DD-RSH-CAM run on rutile SnO2, Cd substituting for Sn (remark: further charges may be stable) finished: acceptor level (0/-1) above E_v = 1.71 eV, acceptor level (0/-1) below E_c = 2.44 eV, double acceptor level (-1/-2) above E_v = 1.97 eV, double acceptor level (-1/-2) below E_c = 2.18 eV
HSE run on zirconium titanium nitride Zr5Ti3N8 [Cmm2], Ta substituting for Zr (site 1 of 4), 1 in 10 finished: substitutional energy = 1.39 eV